DFT results

Within r2SCAN, for one domain at 0 K, orthorhombic zinc nitride fluoride [Pna2₁] is found to have an unsigned longitudinal piezoelectric modulus d in the c direction of 5.7 pC/N.